Computed values

Calculations on AcNi5Si3 (Cmcm) with DFT (r2SCAN) yield a magnetic moment of 0.00 μB/formula unit.